Q: What does PBEsol give for Pt₃Ge₂ (C2/m, monoclinic)?
A: The G is 32 GPa and the elastic modulus (E) is 91 GPa.

Q: What does r2SCAN give for RhMoP (Pnma, orthorhombic)?
A: The G is 111 GPa, the elastic modulus (E) is 290 GPa, the negative ratio of transverse to axial strain is 0.31, the mass per unit volume is 9.39 g/cc, the bulk modulus −V(∂P/∂V) is 252 GPa and the elastic anisotropy index Aᵁ is 0.53.

Experiment gives Be3Ta (R-3m) a density of 8.345 g/cm³ (X-ray density).
Q: What does r2SCAN give for Be₃Ta (R3̄m, rhombohedral)?
A: The G is 151 GPa, the elastic modulus (E) is 349 GPa, the negative ratio of transverse to axial strain is 0.16, the mass per unit volume is 8.32 g/cc, the bulk modulus −V(∂P/∂V) is 170 GPa and the elastic anisotropy index Aᵁ is 0.03.

Q: What does r2SCAN+U give for CoTeO₄ (P2₁/c, monoclinic)?
A: The G is 89 GPa and the elastic modulus (E) is 226 GPa.

Q: What does r2SCAN give for IrEuP (P2₁3, cubic)?
A: The G is 31.8 GPa, the elastic modulus (E) is 87.5 GPa, the negative ratio of transverse to axial strain is 0.38, the mass per unit volume is 10.2 g/cc, the bulk modulus −V(∂P/∂V) is 117 GPa and the elastic anisotropy index Aᵁ is 0.72.

Q: What does r2SCAN give for NbTa₂ (I4/mmm, tetragonal)?
A: The G is 55.2 GPa, the elastic modulus (E) is 151 GPa, the negative ratio of transverse to axial strain is 0.37, the mass per unit volume is 14 g/cc, the bulk modulus −V(∂P/∂V) is 193 GPa and the elastic anisotropy index Aᵁ is 0.01.

Q: What does r2SCAN+U give for TiO (P6̄m2, hexagonal)?
A: The G is 187 GPa and the elastic modulus (E) is 448 GPa.

Task: estimate the r2SCAN result for SnCu₂LaN (Cmcm, orthorhombic).
Answer: G 41.9 GPa, elastic modulus (E) 110 GPa, negative ratio of transverse to axial strain 0.32, mass per unit volume 7.53 g/cc, bulk modulus −V(∂P/∂V) 96.9 GPa and elastic anisotropy index Aᵁ 1.0

Task: estimate the r2SCAN result for LaMg3Ag2 (P6/mmm).
Answer: G 22.9 GPa, elastic modulus (E) 60.1 GPa, negative ratio of transverse to axial strain 0.31, mass per unit volume 5.11 g/cc, bulk modulus −V(∂P/∂V) 52.4 GPa and elastic anisotropy index Aᵁ 0.57

Task: estimate the r2SCAN result for Ni₃Fe₃V₂ (Pmmm, orthorhombic).
Answer: G 88.6 GPa, elastic modulus (E) 228 GPa, negative ratio of transverse to axial strain 0.29, mass per unit volume 8.08 g/cc, bulk modulus −V(∂P/∂V) 177 GPa and elastic anisotropy index Aᵁ 2.6

Task: estimate the r2SCAN result for IrNi₂Si (Fmmm, orthorhombic).
Answer: G 103 GPa, elastic modulus (E) 272 GPa, negative ratio of transverse to axial strain 0.32, mass per unit volume 12 g/cc, bulk modulus −V(∂P/∂V) 255 GPa and elastic anisotropy index Aᵁ 0.10

Q: What does PBEsol give for Hf₄CN (I4₁md, tetragonal)?
A: The G is 105 GPa and the elastic modulus (E) is 266 GPa.

Task: estimate the r2SCAN result for Cr₃MgS₄ (C2/c, monoclinic).
Answer: G 39 GPa and elastic modulus (E) 100 GPa

Q: What does r2SCAN give for ZnBa₂Se₂F₂ (P4̄m2, tetragonal)?
A: The G is 28.2 GPa, the elastic modulus (E) is 71.9 GPa, the negative ratio of transverse to axial strain is 0.27, the mass per unit volume is 5.43 g/cc, the bulk modulus −V(∂P/∂V) is 52.1 GPa and the elastic anisotropy index Aᵁ is 0.70.

Task: estimate the r2SCAN+rVV10 result for Bi₂Pd₄Sr₃Sb₂ (P3̄m1, trigonal).
Answer: G 24.7 GPa, elastic modulus (E) 65.6 GPa, negative ratio of transverse to axial strain 0.33, mass per unit volume 8.07 g/cc, bulk modulus −V(∂P/∂V) 59.7 GPa and elastic anisotropy index Aᵁ 0.31

Task: estimate the r2SCAN result for Rb2Sn(OH)6 (R-3).
Answer: G 13.3 GPa, elastic modulus (E) 35.1 GPa, negative ratio of transverse to axial strain 0.32, mass per unit volume 3.81 g/cc, bulk modulus −V(∂P/∂V) 31.8 GPa and elastic anisotropy index Aᵁ 1.8

Task: estimate the r2SCAN+rVV10 result for Y₂TeSe₂ (Immm, orthorhombic).
Answer: G 24.2 GPa, elastic modulus (E) 61.2 GPa, negative ratio of transverse to axial strain 0.27, mass per unit volume 4.86 g/cc, bulk modulus −V(∂P/∂V) 40.9 GPa and elastic anisotropy index Aᵁ 1.6

Q: What does r2SCAN give for Bi₂In₄Zn (I4/mmm, tetragonal)?
A: The G is 12 GPa and the elastic modulus (E) is 31 GPa.

Task: estimate the r2SCAN result for UDy₂C₃ (C2/m, monoclinic).
Answer: G 88 GPa and elastic modulus (E) 223 GPa

Q: What does r2SCAN give for Ir₂MgSc (P4/mmm, tetragonal)?
A: The G is 85.6 GPa, the elastic modulus (E) is 220 GPa, the negative ratio of transverse to axial strain is 0.28, the mass per unit volume is 12.1 g/cc, the bulk modulus −V(∂P/∂V) is 168 GPa and the elastic anisotropy index Aᵁ is 0.08.

Q: What does r2SCAN give for GaCuPdNi (I4̄m2, tetragonal)?
A: The G is 60.4 GPa, the elastic modulus (E) is 163 GPa, the negative ratio of transverse to axial strain is 0.35, the mass per unit volume is 9.85 g/cc, the bulk modulus −V(∂P/∂V) is 181 GPa and the elastic anisotropy index Aᵁ is 1.1.

Q: What does r2SCAN give for Al₃Pd₃ZrY₂ (Amm2, orthorhombic)?
A: The G is 38.3 GPa, the elastic modulus (E) is 103 GPa, the negative ratio of transverse to axial strain is 0.35, the mass per unit volume is 6.45 g/cc, the bulk modulus −V(∂P/∂V) is 112 GPa and the elastic anisotropy index Aᵁ is 1.4.

Q: What does r2SCAN give for Ti2C (P-3m1)?
A: The G is 53.9 GPa, the elastic modulus (E) is 144 GPa, the negative ratio of transverse to axial strain is 0.33, the mass per unit volume is 4.49 g/cc, the bulk modulus −V(∂P/∂V) is 142 GPa and the elastic anisotropy index Aᵁ is 25.

Task: estimate the r2SCAN+rVV10 result for La₂Se₂S (Cmc2₁, orthorhombic).
Answer: G 25.9 GPa, elastic modulus (E) 68.1 GPa, negative ratio of transverse to axial strain 0.31, mass per unit volume 5.57 g/cc, bulk modulus −V(∂P/∂V) 60.3 GPa and elastic anisotropy index Aᵁ 0.34